Computed values

## hexagonal ScYO₃ (P6₃/mmc), free holes
HSE06 + spin-orbit coupling results
Seebeck coefficient at 600 K (doping 1e+18 per cm³): 751 μV/K
Seebeck coefficient at 600 K (doping 1e+19 per cm³): 554 μV/K
Seebeck coefficient at 600 K (doping 1e+20 per cm³): 359 μV/K
Seebeck coefficient at 600 K (doping 1e+21 per cm³): 189 μV/K

## Ruddlesden-Popper HfSr₂O₄, n-type carriers
r2SCAN + spin-orbit coupling results
Seebeck coefficient at 600 K (doping 1e+18 per cm³): -581 μV/K
Seebeck coefficient at 600 K (doping 1e+19 per cm³): -383 μV/K
Seebeck coefficient at 600 K (doping 1e+20 per cm³): -188 μV/K
Seebeck coefficient at 600 K (doping 1e+21 per cm³): -43 μV/K

## tetragonal NbAs (I4₁md), n-type carriers
r2SCAN + spin-orbit coupling results
remark: The undoped crystal's own electrons and holes change the coefficient by 10 μV/K or more up to 10²⁰ per cm³ at 300 K, up to 10²¹ at 600 K and up to 10²¹ at 900 K, and the second set's often at heavier doping and lower temperature too. Those values hang on the overlap, and on giving electrons and holes the same relaxation time. r2SCAN can close a real gap. HSE06 gives these bands no gap
Seebeck coefficient at 600 K (doping 1e+18 per cm³): -9 μV/K
Seebeck coefficient at 600 K (doping 1e+19 per cm³): -12 μV/K
Seebeck coefficient at 600 K (doping 1e+20 per cm³): -44 μV/K
Seebeck coefficient at 600 K (doping 1e+21 per cm³): -91 μV/K

## tetragonal HgCs₂F₄ (I4/mmm), n-type carriers
r2SCAN + spin-orbit coupling results
Seebeck coefficient at 600 K (doping 1e+18 per cm³): -528 μV/K
Seebeck coefficient at 600 K (doping 1e+19 per cm³): -331 μV/K
Seebeck coefficient at 600 K (doping 1e+20 per cm³): -152 μV/K
Seebeck coefficient at 600 K (doping 1e+21 per cm³): -45 μV/K

## Sn4GeTe4Se (R3m), electrons
r2SCAN + spin-orbit coupling results
remark: The undoped crystal's own electrons and holes change the coefficient by 10 μV/K or more up to 10¹⁸ per cm³ at 300 K, up to 10¹⁹ at 600 K and up to 10²⁰ at 900 K, and the second set's often at heavier doping and lower temperature too. Those values hang on the gap, and on giving electrons and holes the same relaxation time. r2SCAN usually makes a gap too narrow. HSE06 gives these bands a gap of 0.17 eV
Seebeck coefficient at 600 K (doping 1e+18 per cm³): -65 μV/K
Seebeck coefficient at 600 K (doping 1e+19 per cm³): -186 μV/K
Seebeck coefficient at 600 K (doping 1e+20 per cm³): -180 μV/K

## tetragonal ZrHfGe₂O₈ (I-4m2), n-type carriers
r2SCAN + spin-orbit coupling results
Seebeck coefficient at 600 K (doping 1e+18 per cm³): -514 μV/K
Seebeck coefficient at 600 K (doping 1e+19 per cm³): -318 μV/K
Seebeck coefficient at 600 K (doping 1e+20 per cm³): -145 μV/K
Seebeck coefficient at 600 K (doping 1e+21 per cm³): -77 μV/K

## monoclinic Zn₂Ge₂As₃P (C2), free holes
HSE06 + spin-orbit coupling results
Seebeck coefficient at 600 K (doping 1e+18 per cm³): 550 μV/K
Seebeck coefficient at 600 K (doping 1e+19 per cm³): 356 μV/K
Seebeck coefficient at 600 K (doping 1e+20 per cm³): 185 μV/K
Seebeck coefficient at 600 K (doping 1e+21 per cm³): 74 μV/K

## CdZnSe2 (Pmn21), electrons
r2SCAN + spin-orbit coupling results
Seebeck coefficient at 600 K (doping 1e+18 per cm³): -312 μV/K
Seebeck coefficient at 600 K (doping 1e+19 per cm³): -138 μV/K
Seebeck coefficient at 600 K (doping 1e+20 per cm³): -42 μV/K

## tetragonal AlSr₂O₃F (P4/nmm), free holes
r2SCAN + spin-orbit coupling results
Seebeck coefficient at 600 K (doping 1e+18 per cm³): 656 μV/K
Seebeck coefficient at 600 K (doping 1e+19 per cm³): 458 μV/K
Seebeck coefficient at 600 K (doping 1e+20 per cm³): 260 μV/K
Seebeck coefficient at 600 K (doping 1e+21 per cm³): 77 μV/K

## tetragonal Ba₃GeO₅ (I4/mcm), n-type carriers
r2SCAN + spin-orbit coupling results
Seebeck coefficient at 600 K (doping 1e+18 per cm³): -550 μV/K
Seebeck coefficient at 600 K (doping 1e+19 per cm³): -358 μV/K
Seebeck coefficient at 600 K (doping 1e+20 per cm³): -208 μV/K
Seebeck coefficient at 600 K (doping 1e+21 per cm³): -119 μV/K

## orthorhombic CdHg₂S₃ (Cmc2₁), n-type carriers
HSE06 + spin-orbit coupling results
Seebeck coefficient at 600 K (doping 1e+18 per cm³): -298 μV/K
Seebeck coefficient at 600 K (doping 1e+19 per cm³): -129 μV/K

## cubic Ru₃ZrC (Pm-3m), free holes
HSE06 + spin-orbit coupling results
Seebeck coefficient at 600 K (doping 1e+18 per cm³): 0 μV/K
Seebeck coefficient at 600 K (doping 1e+19 per cm³): 0 μV/K
Seebeck coefficient at 600 K (doping 1e+20 per cm³): 0 μV/K
Seebeck coefficient at 600 K (doping 1e+21 per cm³): 1 μV/K

## rhombohedral SnSiO₃ (R-3), free holes
r2SCAN + spin-orbit coupling results
Seebeck coefficient at 600 K (doping 1e+18 per cm³): 480 μV/K
Seebeck coefficient at 600 K (doping 1e+19 per cm³): 285 μV/K
Seebeck coefficient at 600 K (doping 1e+20 per cm³): 116 μV/K

## Ruddlesden-Popper ZrSr₂O₄, free holes
r2SCAN + spin-orbit coupling results
Seebeck coefficient at 600 K (doping 1e+18 per cm³): 749 μV/K
Seebeck coefficient at 600 K (doping 1e+19 per cm³): 551 μV/K
Seebeck coefficient at 600 K (doping 1e+20 per cm³): 355 μV/K
Seebeck coefficient at 600 K (doping 1e+21 per cm³): 173 μV/K

## monoclinic Nb₈Cu₂O₂₁ (C2/m), free holes
r2SCAN + spin-orbit coupling results
remark: The undoped crystal's own electrons and holes change the coefficient by 10 μV/K or more up to 10¹⁸ per cm³ at 600 K and up to 10¹⁹ at 900 K, and the second set's often at heavier doping and lower temperature too. Those values, of which some even have their sign reversed, hang on the gap, and on giving electrons and holes the same relaxation time. r2SCAN usually makes a gap too narrow. HSE06 gives these bands a gap of 2.09 eV; The holes are so heavy that they may hop rather than move in bands, which the calculation assumes
Seebeck coefficient at 600 K (doping 1e+18 per cm³): 765 μV/K
Seebeck coefficient at 600 K (doping 1e+19 per cm³): 599 μV/K
Seebeck coefficient at 600 K (doping 1e+20 per cm³): 400 μV/K
Seebeck coefficient at 600 K (doping 1e+21 per cm³): 197 μV/K

## α-BeH₂, free holes
r2SCAN + spin-orbit coupling results
Seebeck coefficient at 600 K (doping 1e+18 per cm³): 758 μV/K
Seebeck coefficient at 600 K (doping 1e+19 per cm³): 559 μV/K
Seebeck coefficient at 600 K (doping 1e+20 per cm³): 362 μV/K
Seebeck coefficient at 600 K (doping 1e+21 per cm³): 175 μV/K